DFT results

* monoclinic La3YS4 (lanthanum yttrium sulfide) (space group C2/m): DFT-r2SCAN electronic DOS at the Fermi energy 0.53 per eV per atom
* orthorhombic Ba-Pt-Zn compound BaPtZn3 (space group Cmcm): DFT-r2SCAN electronic DOS at the Fermi energy 0.43 per eV per atom
* tetragonal V-Mo-Al compound V5Mo2Al (space group I4/mmm): DFT-r2SCAN electronic DOS at the Fermi energy 0.67 per eV per atom
* tetragonal Sc-Mg-Zn compound Sc2Mg2Zn (space group I4/mmm): DFT-r2SCAN electronic DOS at the Fermi energy 0.70 per eV per atom
* MnFe6Ga6 (space group Immm): DFT-r2SCAN electronic DOS at the Fermi energy 0.33 per eV per atom
* tetragonal Ca-Sc-Hf-Pt compound CaScHfPt2 (space group I-4m2): DFT-r2SCAN electronic DOS at the Fermi energy 0.75 per eV per atom
* hexagonal SnTa3S8 (tin tantalum sulfide) (space group P6_3mc): DFT-r2SCAN electronic DOS at the Fermi energy 0.35 per eV per atom
* hexagonal Hf2Co3Si (hafnium cobalt silicide) (space group P6_3/mmc): DFT-r2SCAN electronic DOS at the Fermi energy 0.73 per eV per atom
* hexagonal Fe6 Ge2 Si1 (space group P-62m): DFT-r2SCAN electronic DOS at the Fermi energy 0.33 per eV per atom
* tetragonal Ca2Rh5AlP2 (calcium rhodium aluminum phosphide) (space group P4/mbm): DFT-r2SCAN electronic DOS at the Fermi energy 0.25 per eV per atom
* TiNiRhPd (space group Pmmm): DFT-r2SCAN electronic DOS at the Fermi energy 0.48 per eV per atom
* hexagonal Gd-Co-Ga compound GdCo3Ga2 (space group P6/mmm): DFT-r2SCAN electronic DOS at the Fermi energy 0.66 per eV per atom
* Ti6P2N (space group C2/m): DFT-r2SCAN electronic DOS at the Fermi energy 0.69 per eV per atom
* orthorhombic CeIrGe (cerium iridium germanide) (space group Pnma): DFT-r2SCAN electronic DOS at the Fermi energy 1.29 per eV per atom
* La2RhGe6 (space group P-3m1): DFT-r2SCAN electronic DOS at the Fermi energy 0.30 per eV per atom
* triclinic Au13Ge2 (gold germanide) (space group P-1): DFT-r2SCAN electronic DOS at the Fermi energy 0.26 per eV per atom
* tetragonal Sr-Ag-Au-In compound Sr2AgAu3In4 (space group P-4m2): DFT-r2SCAN electronic DOS at the Fermi energy 0.44 per eV per atom
* orthorhombic Sr-Ag-Ga compound SrAgGa4 (space group Cmcm): DFT-r2SCAN electronic DOS at the Fermi energy 0.25 per eV per atom
* hexagonal V12As7 (vanadium arsenide) (space group P-6): DFT-r2SCAN electronic DOS at the Fermi energy 0.49 per eV per atom
* tetragonal Nb-Mo-Cr compound NbMo4Cr (space group P4/mmm): DFT-r2SCAN electronic DOS at the Fermi energy 0.43 per eV per atom
* orthorhombic La-In-Sn compound La2In2Sn (space group Cmcm): DFT-r2SCAN electronic DOS at the Fermi energy 0.50 per eV per atom
* tetragonal Ga2SnSb (gallium tin antimonide) (space group I-42d): r2SCAN+rVV10 electronic DOS at the Fermi energy 0.52 per eV per atom
* Y2Pt3AgSn4 (space group P-4m2): DFT-r2SCAN electronic DOS at the Fermi energy 0.37 per eV per atom
* SrLaPt2Ge4 (space group Amm2): DFT-r2SCAN electronic DOS at the Fermi energy 0.38 per eV per atom
* ScNbRuRh (space group F-43m): DFT-r2SCAN electronic DOS at the Fermi energy 0.77 per eV per atom
* La2ScMg3 (space group P4/mmm): DFT-r2SCAN electronic DOS at the Fermi energy 0.89 per eV per atom
* orthorhombic RbRhUS3 (rubidium rhodium uranium sulfide) (space group Cmcm): DFT-r2SCAN electronic DOS at the Fermi energy 0.33 per eV per atom
* trigonal Sr3Au2Zn2P4 (strontium gold zinc phosphide) (space group P-3m1): DFT-r2SCAN electronic DOS at the Fermi energy 0.053 per eV per atom
* rhombohedral Ni-Ga compound Ni3Ga2 (space group R-3m): DFT-r2SCAN electronic DOS at the Fermi energy 0.36 per eV per atom
* TiCoRhSn (space group F-43m): DFT-r2SCAN electronic DOS at the Fermi energy 0.18 per eV per atom
* orthorhombic Rh2SnAs (rhodium tin arsenide) (space group Pmn2_1): DFT-r2SCAN electronic DOS at the Fermi energy 0.19 per eV per atom
* monoclinic UV2Se6 (uranium vanadium selenide) (space group C2/m): r2SCAN+rVV10 electronic DOS at the Fermi energy 0.56 per eV per atom